Simulation summary

- tetragonal LaMgCo2Ge2 [P4mm]: r2SCAN (remark: metallic, and in good metals electrons carry most of the heat) ratio of bulk modulus to shear modulus 1.98, longitudinal sound velocity 4.53 km s⁻¹, speed of sound (transverse waves) 2.49 km s⁻¹, average speed of sound 2.78 km s⁻¹, Debye characteristic temperature 312 K, minimum phonon thermal conductivity 0.76 W/(m·K)
- cubic MnAu7 [Fm-3m]: r2SCAN magnetic moment 0.0 μB per atom
- monoclinic HfTi2NiPd3As4 [Pm]: r2SCAN elastic shear modulus 58.1 GPa, elastic modulus 153 GPa, negative ratio of transverse to axial strain 0.32, density ρ 8.69 g cm⁻³, bulk modulus B 140 GPa, universal anisotropy index (5G_V/GR + KV/KR − 6) 0.26
- monoclinic Cs2La2CeS6 [C2/m], at 300 K: r2SCAN+rVV10 50% thermal conductivity accumulation frequency at 100 nm grain size 65 cm-1, 90% thermal conductivity accumulation frequency at 100 nm grain size 118 cm-1